K2MoF5 (space group P212121)
functional: r2SCAN+U
mean surface energy of the equilibrium morphology: 0.36 J m-2
area fraction of the dominant facet family in the Wulff shape: 34 %
flatness of the Wulff polyhedron: 1.05
elongation of the equilibrium morphology: 1.52
particle sphericity from the Wulff construction: 0.90
E_f of a 5 nm nanoparticle: -2.925 eV atom⁻¹

Ga₃RuSm₃ (space group Cmcm, no. 63)
functional: r2SCAN+rVV10
mean surface energy of the equilibrium morphology: 1.31 J m-2
area fraction of the dominant facet family in the Wulff shape: 22 %
flatness of the Wulff polyhedron: 1.032
elongation of the equilibrium morphology: 1.03
particle sphericity from the Wulff construction: 0.96
E_f of a 5 nm nanoparticle: -0.376 eV atom⁻¹

Hf₃Te₄ (space group P6₃/m, no. 176), face: (0 0 1)
functional: r2SCAN
mean surface energy of the equilibrium morphology: 0.62 J m-2
flatness of the Wulff polyhedron: 1
elongation of the equilibrium morphology: 1.19
particle sphericity from the Wulff construction: 0.96
E_f of a 5 nm nanoparticle: -0.734 eV atom⁻¹
{001} Wulff area fraction: 0.0 %